DFT results

Within r2SCAN+rVV10, Cs4LaCe3S8 (R-3m) is found to have a mean Bader charge (Cs) of 0.79 e, a mean Bader charge (La) of 1.92 e, a mean Bader charge (Ce) of 1.89 e and a mean Bader charge (S) of -1.34 e. The (11-20) surface of AlNbCN (P3m1) (9.7 Å film) was studied in PBEsol, where its work function equals 3.74 eV. The (11-20) surface of NiPdSb2 (P-3m1, trigonal) (NSP calculation) was studied in r2SCAN+rVV10, where its surface energy equals 1.12 J/m². Au5Si2Bi2 (P-1, triclinic) was studied in r²SCAN, where its plasma frequency equals 4.53 eV, its rms Fermi velocity equals 7.57 ×10⁵ m/s, its resistivity times mean free path equals 19.3 ×10⁻¹⁶ Ω m², its lowest plasma frequency equals 3.63 eV, its highest plasma frequency equals 5.10 eV and its resistivity times mean free path along best axis equals 16.1 ×10⁻¹⁶ Ω m². tetragonal BaTiO3(100) on top of monoclinic Ba2ZnO3(001) was studied in r2SCAN+rVV10 with HSE06 band edges, where its valence offset (film less substrate) equals -0.52 eV and its conduction offset (film less substrate) equals -1.71 eV. MgHgPtO4 (Imma, orthorhombic) was studied in r2SCAN shifted to the HSE06 gap, where its calculated onset above band gap equals 0.64 eV, its onset of direct absorption at 10 per μm equals 3.38 eV, its direct absorption at 589 nm equals 0.00 per μm and its efficiency of an ideal solar cell 0.5 μm thick by direct absorption equals 4.1 %. LiCrAsO (Pmma, orthorhombic) was studied in r²SCAN, where its permittivity at 633 nm (ε1) equals 8.4 and its permittivity at 633 nm (ε2) equals 6.6. Within r²SCAN, Bi3GaO6 (P2_1/c, monoclinic) is found to have a field gradient Vzz (Ga) of 1.71 ×10²¹ V/m², a field gradient's asymmetry (Ga) of 0.71, a quadrupole coupling size (Ga) of 7.08 MHz and a highest NQR line (Ga) of 3.83 MHz. Within r²SCAN, BiMgTi(PO4)3 (R3c, rhombohedral) is found to have a gap slope with pressure of 38.7 meV/GPa, a calculated gap slope with log volume of -3.93 eV, a calculated least direct gap slope with log volume of -3.93 eV and a hydrostatic bulk modulus of 101 GPa. Within r2SCAN+rVV10, KBiTe2 (R-3m, rhombohedral) is found to have a rms displacement along one axis at 298 K (K) of 0.149 Å, a rms displacement along one axis at 298 K (Bi) of 0.124 Å and a rms displacement along one axis at 298 K (Te) of 0.118 Å. La2Cu2Ag3 (C2/m) was studied in r²SCAN, where its quadrupole coupling size (Cu) equals 28.1 MHz and its highest NQR line (Cu) equals 15.2 MHz. Within r²SCAN, Rb2Be(SO4)2·2H2O (P2_1/c, monoclinic) is found to have a field gradient Vzz (Be) of -0.084 ×10²¹ V/m², a field gradient's asymmetry (Be) of 0.17, a quadrupole coupling size (Be) of 0.107 MHz and a highest NQR line (Be) of 0.054 MHz. Li5Sn (P6/mmm, hexagonal) was studied in anisotropic Eliashberg theory in r2SCAN, where its superconducting temperature by anisotropic Eliashberg theory in r2SCAN equals 1.9 K. Within r²SCAN, CaZrV2O8 (I-4m2, tetragonal) is found to have an elastic constant (C11) of 262 GPa, an elastic constant (C12) of 54.9 GPa, an elastic constant (C13) of 91.6 GPa, an elastic constant (C33) of 351 GPa, an elastic constant (C44) of 48.3 GPa and an elastic constant (C66) of 22.1 GPa. Within r²SCAN, the XPS B 1s signal of CoB (Pnma, orthorhombic) (reference: ZrB2, in space group 191) is found to have a binding energy from the Fermi level of 188.32 eV, a binding energy shift of 0.42 eV, an initial state part of the shift of 0.48 eV and a screening part of the shift of -0.05 eV. Mn(BF4)F (C2/c, monoclinic) was studied in HSE06, where its electronic permittivity equals 1.90, its refractive index equals 1.38, its birefringence equals 0.035, its reflectance below the gap equals 0.025 and its electronic polarisability equals 5.05 Å³ per formula unit. SrMgPF (P4/nmm, tetragonal) was studied in WC, where its median energy of the optical transitions equals 4.604 eV. Within r²SCAN, the (111) surface of Y2ZnS4 (Pnma, orthorhombic) is found to have a surface energy of 0.71 J/m². P-type transport in Tl2WO4 (P-3m1, trigonal) was studied in HSE06 with spin–orbit coupling, where its Seebeck coefficient at 900 K (doping 1e+18 per cm³) equals 764 μV/K, its Seebeck coefficient at 900 K (doping 1e+19 per cm³) equals 565 μV/K, its Seebeck coefficient at 900 K (doping 1e+20 per cm³) equals 366 μV/K and its Seebeck coefficient at 900 K (doping 1e+21 per cm³) equals 162 μV/K. TiTa6Nb2 (P-3m1, trigonal) was studied in r²SCAN, where its volume equals 17.9 Å³ per atom. Within r²SCAN, TiNi12Zn3 (P4/mmm, tetragonal) is found to have a mean Bader basin volume (Ti) of 8.7 Å³, a mean Bader basin volume (Ni) of 11.5 Å³ and a mean Bader basin volume (Zn) of 10.5 Å³. Within HSE06, the N_O defect in ordered BaHf0.5Ti0.5O3 (P4mm, tetragonal) (Wyckoff 1b, (x, y, z) = (0.5, 0.5, 0.96)) (remark: further charges may be stable) is found to have a transition level above valence band (+3/+2) of 1.17 eV, a transition level below conduction band (+3/+2) of 2.88 eV, a transition level above valence band (+2/-1) of 1.63 eV and a transition level below conduction band (+2/-1) of 2.43 eV. Within r2SCAN+rVV10, CeYH2I4 (P-6m2, hexagonal) is found to have a hole mass (in the ab plane) of 24 m_e. Within r²SCAN, NiIr3 (Pmmm, orthorhombic) is found to have a field gradient Vzz (Ni) of -2.69 ×10²¹ V/m², a field gradient's asymmetry (Ni) of 0.32, a quadrupole coupling size (Ni) of 10.5 MHz and a highest NQR line (Ni) of 5.35 MHz.